Computed values

CaNi$_{6}$Ga$_{6}$ in Immm | r2SCAN | Ca-3d N(E$_{F}$) per eV per Ca atom: 0.28 | Ni-3d N(E$_{F}$) per eV per Ni atom: 0.62 | Ga-4s N(E$_{F}$) per eV per Ga atom: 0.042 | Ga-4p N(E$_{F}$) per eV per Ga atom: 0.35
Au$_{3}$In$_{2}$Ga$_{2}$ in C2/m | r2SCAN | Au-5d N(E$_{F}$) per eV per Au atom: 0.077 | In-5s N(E$_{F}$) per eV per In atom: 0.12 | In-5p N(E$_{F}$) per eV per In atom: 0.32 | Ga-4s N(E$_{F}$) per eV per Ga atom: 0.073 | Ga-4p N(E$_{F}$) per eV per Ga atom: 0.37